Crystal  Symmetry  Case  Theory  Remark  Result
HgMgSe2  Cmc21, #36  -  HSE06  -  computed direct gap Eg,dir 1.566 eV
CaInAlSe4  I-4, #82  -  PBEsol  doubtful: it relaxed to a cell whose proportions differ from the given one's by over 8%  computed direct gap Eg,dir 2.405 eV
Ag3TaSSe3  R3m, #160  -0.75% (0001) biaxial strain  rev-vdW-DF2  -  computed direct gap Eg,dir 2.103 eV
Hf2TiGeO8  Cmm2  -  AM05  -  computed direct gap Eg,dir 2.138 eV
TlOCl  Pmmn, #59  -  r2SCAN-L  -  computed direct gap Eg,dir 1.183 eV
In2GaAlO6  P-6m2  +2.4% biaxial strain in the (0001) plane, other dimensions held  PBE0  -  computed direct gap Eg,dir 4.120 eV
RbKNaAs  P63mc, #186  with the lattice vectors of RbKNaSb  HSE06  -  computed direct gap Eg,dir 0.407 eV; median optical transition energy 2.434 eV
Mg2NH  R-3m, #166  -  HSE06  -  computed direct gap Eg,dir 3.210 eV
K2LiAg3V2O8  P-4, #81  -1% (001) biaxial strain  r2SCAN  -  computed direct gap Eg,dir 2.096 eV
Al4P3Sb  I-42m, #121  with the lattice vectors of Ga4P3Sb  M06-SX  -  computed direct gap Eg,dir 1.783 eV
YSc2InN4  P4mm, #99  +2.25% biaxial strain parallel to (001), zero out-of-plane strain  LDA  -  computed direct gap Eg,dir 0.351 eV
C9H7P3  P-1, #2  with the lattice vectors of C9H7As3  rVV10  -  computed direct gap Eg,dir 1.054 eV